First-principles data

B1WC run on CsKPH (P3m1) finished: volume of the conventional unit cell (Z = 1) = 121.7 Å³